First-principles data

r²SCAN+rVV10 run on Bi4GeS7 (space group P-3m1) finished: minimum bismuth–sulfur bond distance d_min = 2.72 Å, minimum germanium–sulfur bond distance d_min = 2.74 Å
r2SCAN run on RbGdTe2O8 (space group C2/c) finished: minimum tellurium–oxygen bond distance d_min = 1.84 Å, minimum gadolinium–oxygen bond distance d_min = 2.22 Å, minimum rubidium–oxygen bond distance d_min = 2.84 Å
r²SCAN+rVV10 run on CsKMgCl4 (space group P21/m) finished: minimum magnesium–chlorine bond distance d_min = 2.29 Å, minimum potassium–chlorine bond distance d_min = 3.17 Å, minimum cesium–chlorine bond distance d_min = 3.37 Å
r2SCAN run on Sr3PdGa3 (space group C2/m) finished: minimum palladium–gallium bond distance d_min = 2.57 Å, minimum Ga–Ga interatomic distance = 2.64 Å, minimum strontium–gallium bond distance d_min = 3.25 Å
r2SCAN run on fcc scandium finished: minimum Sc–Sc interatomic distance = 3.30 Å
r²SCAN+rVV10 run on KCdGeAs2 (space group P-1) finished: minimum Ge–Ge interatomic distance = 2.43 Å, minimum germanium–arsenic bond distance d_min = 2.44 Å, minimum cadmium–arsenic bond distance d_min = 2.64 Å, minimum potassium–arsenic bond distance d_min = 3.29 Å
r2SCAN run on Pd6AgAu5 (space group Cmmm) finished: minimum palladium–gold bond distance d_min = 2.75 Å, minimum palladium–silver bond distance d_min = 2.77 Å
r2SCAN run on Sc3Zr3MnTe2 (space group P-62m) finished: minimum scandium–manganese bond distance d_min = 2.67 Å, minimum scandium–tellurium bond distance d_min = 2.98 Å, minimum zirconium–tellurium bond distance d_min = 3.02 Å